Calculated properties

| Crystal | Symmetry | System | Theory | Remark | Work function [eV] |
|---|---|---|---|---|---|
| (301)-oriented Ni$_{2}$Zr$_{3}$Si$_{3}$ surface | Pnma, #62 | without spin polarization | DFT-r2SCAN | - | 3.61 |
| YPt3B | P4mm | (100) surface, ending in YPt over Pt2B | DFT-r2SCAN | - | 3.63 |
| (100)-oriented La$_{6}$N$_{3}$SeS$_{2}$ surface | C2/m, #12 | La-terminated, with NS beneath | DFT-r2SCAN | - | 1.86 |
| (100)-oriented Al$_{3}$Fe$_{2}$Si surface | Fd$\bar{3}$m, #227 | terminated by half a plane of Al, with Al beneath | DFT-r2SCAN | - | 4.39 |
| ScMnCo4Al2 | P4/mmm | (111) surface | DFT-PBEsol | - | 4.23 |
| (10$\bar{1}$0)-oriented Sn$_{7}$Mg$_{12}$Ba$_{2}$ surface | P$\bar{3}$, #147 | Mg-terminated, with Sn and Ba beneath | DFT-r2SCAN | - | 3.07 |
| (11$\bar{2}$0)-oriented Mo$_{3}$Te$_{4}$ surface | R$\bar{3}$, #148 | Te-terminated, with Te beneath | DFT-r2SCAN | - | 5.19 |
| (100)-oriented type-I clathrate Au$_{3}$Ba$_{4}$Si$_{20}$ surface | - | terminated by 2 Si, with BaAu and 4 Si beneath | DFT-r2SCAN | - | 3.81 |
| (013)-oriented Ga$_{8}$Cd$_{3}$Ca$_{3}$ surface | Immm, #71 | - | DFT-r2SCAN | - | 3.43 |
| NbO$_{2}$ | - | 2D sheet | DFT (LDA) | - | 5.84 |
| (112)-oriented Al$_{3}$Mn surface | I4/mmm, #139 | - | DFT-r2SCAN | - | 4.25 |
| (102)-oriented Pd$_{4}$Zr$_{3}$P$_{3}$ surface | Pnma, #62 | - | DFT-r2SCAN | - | 4.13 |
| (101)-oriented Pt$_{4}$IrSc$_{5}$ surface | P4/mmm, #123 | film 12.8 angstroms in thickness | vdW-DF-cx | - | 3.08 |
| (210)-oriented B20 FeGe surface | P2$_{1}$3, #198 | - | DFT-r2SCAN | - | 4.53 |
| Y3Rh | Pnma | (100) surface, 3.5 Å film | DFT-PBEsol | - | 3.12 |
| (001)-oriented CuPdHf$_{4}$ surface | P4/mmm, #123 | - | DFT-r2SCAN | - | 4.48 |
| (131)-oriented Zn$_{4}$Pt surface | Cmcm, #63 | - | DFT-r2SCAN | - | 4.50 |
| TiVCo2SnBi | P-4m2 | (112) surface, no spin | DFT-r2SCAN | - | 4.32 |
| (001)-oriented BiScCa surface | I4/mmm, #139 | - | r2SCAN+rVV10 | - | 2.15 |
| (151)-oriented AlTiSi surface | Cmcm, #63 | - | DFT-r2SCAN | - | 4.10 |
| (100)-oriented B2 AgSc surface | Pm$\bar{3}$m, #221 | Sc-terminated, with Ag beneath | DFT-r2SCAN | - | 3.43 |
| (001)-oriented MnNdGeH surface | P4/nmm, #129 | terminated by 2 H, with Nd beneath | DFT-r2SCAN | - | 5.25 |
| (001)-oriented beta-SrSi$_{2}$ surface | - | Si-terminated, with Sr beneath | DFT-r2SCAN | - | 4.53 |
| (100)-oriented Ga$_{4}$Au$_{4}$Cs surface | I4/m, #87 | - | DFT-r2SCAN | - | 2.69 |
| Re2Al | I4/mmm | (107) surface | DFT-r2SCAN | - | 4.27 |
| YPtAl2 | Cmcm | (001) surface, ending in Al over YPt | DFT-r2SCAN | - | 4.00 |
| ThSb | - | thin film exposing the (110) face, thickness of about 11 Å, with substitution of the outermost Th by Ce | DFT-r2SCAN | doubtful | 3.59 |
| (110)-oriented CuHf$_{3}$C surface | Cmcm, #63 | film 6.3 angstroms in thickness | DFT-HSE06 | - | 3.13 |
| Ca3YO4 | C2/m | (31-1) surface | DFT-r2SCAN | - | 3.16 |
| (112)-oriented In$_{2}$Ti surface | I4$_{1}$/amd, #141 | - | DFT-r2SCAN | - | 4.16 |
| (110)-oriented Ga$_{2}$Ir$_{3}$La$_{3}$ surface | Cmcm, #63 | film 7.8 angstroms in thickness | DFT-HSE06 | - | 2.58 |
| (11$\bar{2}$0)-oriented RuNbZrC surface | P$\bar{6}$m2, #187 | film 7.8 angstroms in thickness | r2SCAN+SOC | - | 3.51 |